PtWSe4 (space group P-3m1) was studied in r2SCAN+rVV10, where its unit cell volume equals 145.4 Å³, its number of formula units Z equals 1 and its volume per atom equals 24.24 Å³.

Within MS2, Na2In2GeSe6 (space group Cc) is found to have a unit cell volume of 1283 Å³, a number of formula units Z of 4 and a volume per atom of 29.15 Å³.

Within PBE+U, Li2MnSbO4 (space group Pmn21) is found to have a unit cell volume (16 atoms) of 207.2 Å³.

B6NP4As (space group P3m1) was studied in GFN1-xTB (tight binding), where its unit cell volume equals 134.2 Å³ and its number of atoms in the cell equals 12.

Within r²SCAN, Rh2HfGe (space group I4/mmm) is found to have a unit cell volume of 122.5 Å³ and a number of atoms in the cell of 8.

WTeO6 (space group Cmmm) was studied in r²SCAN, where its unit cell volume (Z = 6) equals 701.4 Å³.

Within GGA-PBEsol, Co3PdNi2 (space group P2/m) is found to have a unit cell volume of 67.40 Å³, a number of atoms in the cell of 6 and a volume per atom of 11.23 Å³.

V2GaB (space group P63/mmc) was studied in r²SCAN, where its unit cell volume (Z = 2) equals 98.72 Å³.

AuTaS3 (space group Cmcm) was studied in r²SCAN, where its unit cell volume (20 atoms) equals 371.8 Å³ and its volume per atom equals 18.59 Å³.

Within r²SCAN, CsTaTe3 (space group C2221) is found to have a unit cell volume of 746.2 Å³, a number of formula units Z of 4 and a volume per atom of 37.31 Å³.

La2CuIn3 (space group Pmm2) was studied in r²SCAN, where its unit cell volume equals 160.6 Å³, its number of atoms in the cell equals 6 and its volume per atom equals 26.77 Å³.

Within r²SCAN, SrAgPb (space group P-6m2) is found to have a unit cell volume (6 atoms) of 172.1 Å³.